Calculated properties

According to r2SCAN+SOC, LaMgZn<sub>2</sub> [Amm2] has a formation enthalpy of -0.22 eV per atom.
At the PBEsol level, CdSbO<sub>2</sub>Cl [C2/m] shows a formation enthalpy of -1.18 eV per atom.
According to r2SCAN, SrPtSi [P2<sub>1</sub>3] has a formation enthalpy of -1.09 eV per atom.
At the r2SCAN+rVV10 level, C3H8Cl4N2O2W [P21/c] shows a formation enthalpy of -0.69 eV per atom.
According to WC, LaSc<sub>3</sub>O<sub>6</sub> [R-3] (remark: doubtful: it includes the strain energy of another functional's geometry) has a formation enthalpy of -3.56 eV per atom.
At the LDA level, Cu<sub>8</sub>Ga [I4/mmm] (remark: doubtful: it includes the strain energy of another functional's geometry) shows a formation enthalpy of -0.04 eV per atom.
According to r2SCAN, La<sub>4</sub>Al<sub>3</sub> [P6/mmm] has a formation enthalpy of -0.31 eV per atom.
According to LDA, pyrite-type cobalt phosphosulfide (remark: doubtful: it includes the strain energy of another functional's geometry) has a formation enthalpy of -0.77 eV per atom.
At the r2SCAN+rVV10 level, Mg<sub>4</sub>SbTe<sub>2</sub>Br [I-42m] shows a formation enthalpy of -0.89 eV per atom.
According to PBEsol, O'3-NaNiO2 [C2/m] has a formation enthalpy of -1.16 eV per atom.
At the r2SCAN level, Cs<sub>2</sub>AgAl<sub>3</sub>F<sub>12</sub> [R-3m] shows a formation enthalpy of -3.45 eV per atom.
At the PET-MAD-S 1.6 (machine-learned potential) level, YZn3Al4 [P4/mmm] shows a formation enthalpy of -0.28 eV per atom.
According to PET-OMat-S+D3(BJ) (machine-learned potential), CsKRbIrH<sub>6</sub> [F-43m] has a formation enthalpy of -0.39 eV per atom.
At the PET-OMat-S (machine-learned potential) level, ordered Hf<sub>0.5</sub>Zr<sub>1.5</sub>In [P-3m1] shows a formation enthalpy of -0.22 eV per atom.
At the r2SCAN+U level, Fe<sub>17</sub>InO<sub>24</sub> [Imm2] shows a formation enthalpy of -1.65 eV per atom.
According to r2SCAN, LiAgCuMg<sub>4</sub>In<sub>2</sub>AlS<sub>10</sub> [C2] has a formation enthalpy of -1.19 eV per atom.
At the r2SCAN level, Zr6Ge2B [P-62m] shows a formation enthalpy of -0.68 eV per atom.
According to r2SCAN, BaLaMg<sub>4</sub>Pt<sub>2</sub> [Amm2] has a formation enthalpy of -0.66 eV per atom.
According to r2SCAN+rVV10, RbLa2Ag3Te8 [Cm] has a formation enthalpy of -0.82 eV per atom.
At the r2SCAN+SOC level, In<sub>2</sub>GeSTe<sub>2</sub> [P3m1] shows a formation enthalpy of -0.27 eV per atom.
According to r2SCAN, CaCu2S2 [I41/amd] has a formation enthalpy of -1.05 eV per atom.
According to r2SCAN, Cu3(SeO3)2Cl2 [P-1] has a formation enthalpy of -0.78 eV per atom.
According to r2SCAN, SrAl<sub>2</sub>As<sub>2</sub> [R-3m] has a formation enthalpy of -0.82 eV per atom.
At the HSE06 level, KPd<sub>2</sub>O<sub>3</sub> [R-3m] shows a formation enthalpy of -0.83 eV per atom.